First-principles data

With HSE06, we obtain for CaMgHfZrN₄ (space group P2/m) a formation energy of -1.52 eV atom⁻¹.
With r2SCAN, we obtain for BaAgZnAs2 (space group I-4m2) a formation energy of -0.63 eV atom⁻¹.
With r2SCAN, we obtain for Sr₂Mg₃H₁₀ (space group C2/m) a compression modulus of 45 GPa.
With TPSS, we obtain for PbSi₇C₂Ge₆ (space group Imm2) a density of states within about 0.4 eV of the Fermi energy of 0.216 states/eV per atom.
Calculations on CaRuP (space group P4/nmm) with optB88-vdW yield a density of states within about 0.4 eV of the Fermi energy of 0.586 states/eV per atom.
With r2SCAN, we obtain for Gd2RuB6 (space group Pbam) a principal EFG component Vzz at the Ru site of -2.88 ×10²¹ V/m², a ηQ(Ru) of 0.37, a Ru NQCC (absolute value) of 32.0 MHz and a highest NQR transition frequency for Ru of 9.36 MHz.
With r2SCAN, we obtain for Sc₂Al (space group P6₃/mmc) an intensity reflection coefficient at 450 nm of 42 %, an intensity reflection coefficient at 550 nm of 45 %, an intensity reflection coefficient at 633 nm of 50 % and an intensity reflection coefficient at 650 nm of 51 %.
With HSE06, we obtain for Ca₃Al₂Ge₃O₁₂ garnet a formation energy of -2.63 eV atom⁻¹.
With r2SCAN, we obtain for ZnCd₃Te₄ (space group Pmm2) a formation energy of -0.56 eV atom⁻¹.
Calculations on Y₆ScGaN₈ (space group P2/m) with SCAN (remark: doubtful: it includes the strain energy of another functional's geometry) yield a formation energy of -1.75 eV atom⁻¹.
Calculations on VMoSiC₃ (space group P3m1) with PBEsol yield a magnetic moment of 0.02 μB per atom.
Calculations on Ag₂BeSiSe₄ (space group I4̄) with r2SCAN with HSE06 band edges yield a Fermi-level limit for hole doping measured upward from the top of the valence band of 0.03 eV and an n-type doping limit (E_CBM − EF) of 1.17 eV.
With HSE06, we obtain for V5Ru (space group Cmmm) (+1.5% biaxial strain in the (100) plane) (remark: without LO-TO splitting) a highest Γ-point phonon frequency of 307 cm^-1.
Calculations on CaSe4Br6 (space group P-1) with r2SCAN+rVV10 yield a formation energy of -0.65 eV atom⁻¹.
Calculations on NdAg₂Ge₂ (space group I4/mmm) with r2SCAN yield an axial strain εa (%) at a volume strain of 1% of 0.35 and a percent expansion of the c axis for 1% volume expansion of 0.30.
With r2SCAN with HSE06 band edges, we obtain for Cu incorporated on the Be sublattice in BeCN₂ (space group I4̄2d) (in equilibrium with the phases into which the crystal would decompose) a charge-state +1 formation energy (EF at the VB maximum) of 1.29 eV, a charge-state 0 formation energy (EF at the VB maximum) of 1.97 eV and a charge-state -1 formation energy (EF at the VB maximum) of 4.26 eV.
With r2SCAN, we obtain for KScH₂As₂O₈ (space group C2/c) an effective mass of electrons at an angle of 4° to [101] of 0.50 m_e, an electron effective mass along b of 0.65 m_e and an effective mass of electrons at an angle of 10° to [101̄] of 0.67 m_e.
With LDA, we obtain for the (11-20) surface of KLiS (space group P63/mmc) (10.4 Å film) a surface electron affinity (EA) of 2.29 eV.
With HSE06, we obtain for the F-O pair (Fᵢ–O_F) in alpha-CaF₂ a complex binding energy (O_F× + Fᵢ′ ⇌ (O_F–Fᵢ)′, > 0 is attractive) of 0.19 eV.
With r2SCAN, we obtain for ScOsB2 (space group Pnma) a Bader partial charge averaged over Sc sites of 1.62 e, a Bader partial charge averaged over Os sites of -0.59 e and a Bader partial charge averaged over B sites of -0.52 e.
Calculations on amorphous Ge32As29Se39 with r2SCAN+rVV10 (remark: a learned potential made the glass; its conductivities tend to be high) yield a Cahill-Pohl minimum thermal conductivity at 300 K of 0.36 W/m-K, a glass-limit thermal conductivity from Cahill's formula for T ≫ ΘD of 0.37 W/m-K, a longitudinal acoustic velocity of 2.82 km/s and a transverse sound velocity of 1.56 km/s.
Calculations on N incorporated on the Se sublattice in Ga₂TeSe₄ (space group I4/m) (in the growth that favours it most) with r2SCAN+rVV10 with HSE06 band edges (remark: further charges may be stable) yield a defect formation energy E^f for a mid-gap Fermi level of 2.57 eV.
Calculations on GeSi₅ (space group P3̄m1) with HSE06 yield a calculated minimum direct energy gap of 1.770 eV.
With r2SCAN+U, we obtain for the (131) surface of Mg2NiO3 (space group C2/m) (ending in Mg2NiO3 over Mg2NiO3) a surface formation energy of 1.11 J/m^2.
Calculations on PdSbO4 (space group Cmmm) with r2SCAN yield a Sb–O nearest-neighbor distance of 1.97 Å and a Pd–O nearest-neighbor distance of 2.05 Å.
Calculations on ZrAuZnSn (space group Pmmm) with r2SCAN yield an elastic tensor component C11 of 180 GPa, an elastic tensor component C12 of 94.1 GPa, an elastic tensor component C13 of 77.8 GPa, an elastic tensor component C22 of 184 GPa, an elastic tensor component C23 of 94.4 GPa and an elastic tensor component C33 of 161 GPa.
Calculations on Ba₃Zn₂P₄ (space group C2/m) with r2SCAN+rVV10 yield a formation energy of -1.03 eV atom⁻¹.
With r2SCAN, we obtain for La₈CoIrAu₂ (space group P2/m) a Bader partial charge averaged over La sites of 1.03 e, a Bader partial charge averaged over Co sites of -1.83 e, a Bader partial charge averaged over Ir sites of -2.30 e and a Bader partial charge averaged over Au sites of -2.04 e.
Calculations on a H interstitial in Sc₃RhO₆ (space group R3̄) with r2SCAN, against HSE06's band edges yield an EC − ED of 1.54 eV, a min(ET − EV, EC − ET) for the deepest defect level of 1.54 eV, an acceptor ionization energy of 2.46 eV and a H⁺ interstitial formation energy at the valence band edge of -0.30 eV.
Calculations on AuTe₂I (space group Pmma) with r2SCAN+rVV10 yield a partial DOS of Au 5d states at EF per eV and Au atom of 0.048, a partial DOS of Te 5s states at EF per eV and Te atom of 0.003, a partial DOS of Te 5p states at EF per eV and Te atom of 0.11 and a partial DOS of I 5p states at EF per eV and I atom of 0.039.
With r2SCAN, we obtain for CsAgP2O6 (space group P21/c) an electronic part of the relative permittivity at the r²SCAN level of 2.55.
With HSE06 + SOC, we obtain for electrons in Be₄Te₃Se (space group P4̄m2) a Seebeck coefficient (1e+18 cm⁻³ doping, 600 K) of -530 μV K⁻¹, a Seebeck coefficient (1e+19 cm⁻³ doping, 600 K) of -336 μV K⁻¹, a Seebeck coefficient (1e+20 cm⁻³ doping, 600 K) of -169 μV K⁻¹ and a Seebeck coefficient (1e+21 cm⁻³ doping, 600 K) of -59 μV K⁻¹.